Computed values

TaW6 in R-3m was studied in MACE-MPA-0 (machine-learned potential), where its lowest ω_opt(Γ) (< 0 if imaginary) equals 134.3 cm^-1.
Within r2SCAN, Rh4Pd4Ge in I4/mmm, tetragonal is found to have a formation enthalpy of -0.1 eV per atom.
Within r2SCAN, NiRhB in F-43m is found to have a Ni–B nearest-neighbor distance of 2.18 Å and a Rh–B nearest-neighbor distance of 2.18 Å.
Within r²SCAN+rVV10, Ba2GeTe3 in C2/c, monoclinic is found to have an electron effective mass along a direction 11° from the reciprocal axis c* of 0.39 mₑ, a b-axis electron effective mass of 0.61 mₑ and an electron effective mass along a direction 11° from [100] of 0.86 mₑ.
a GeS (100)/SrZnO2 (001) heterostructure was studied in r²SCAN+rVV10 with HSE06 band edges, where its valence band offset of the film with respect to the substrate equals 2.66 eV and its conduction band offset of the film with respect to the substrate equals 0.496 eV.
Within r²SCAN+U, alpha-MnMoO4-type chromium vanadate in C2/m, monoclinic is found to have a K/μ of 2.57, a longitudinal sound velocity of 7.93 km s⁻¹, a transverse sound velocity of 4.01 km s⁻¹, an average acoustic velocity of 4.50 km s⁻¹, a θD of 589 K and a κ_min of 1.7 W/m·K.
Within r2SCAN, a (10-1)-oriented TiSn9O20 surface in C2/m, monoclinic (5 O termination above TiSn9O10, from the bulk band edges) is found to have a surface IP of 8.0 eV.
Free holes in KAlAs2O7 in P-1, triclinic was studied in r²SCAN with spin–orbit coupling (remark: The holes are so heavy that they may hop rather than move in bands, which the calculation assumes), where its thermopower S with 1e+18 carriers/cm³ at 600 K equals 765 μV/K, its thermopower S with 1e+19 carriers/cm³ at 600 K equals 566 μV/K, its thermopower S with 1e+20 carriers/cm³ at 600 K equals 368 μV/K and its thermopower S with 1e+21 carriers/cm³ at 600 K equals 167 μV/K.
Within r²SCAN+rVV10, La5PdSe4 in I4/mmm is found to have a CIELAB lightness L* of 59, an a* value of -4, a b* of 5 and a CIELAB chroma of 6.
CuCoTe4 in C2/m was studied in r2SCAN, where its stiffness coefficient c46 equals -4.2 GPa.
Within r2SCAN, NiCuZnGa in F-43m is found to have a bulk modulus B0 of 155 GPa.
NiHfCl6 in P-31c, trigonal was studied in Boltzmann equation in r²SCAN+rVV10, where its relative coherence contribution to the lattice thermal conductivity at 300 K (BTE, r2SCAN) equals 4.55 % and its mean relative phonon linewidth at 300 K (dispersion-corrected r2SCAN) equals 2.2 %.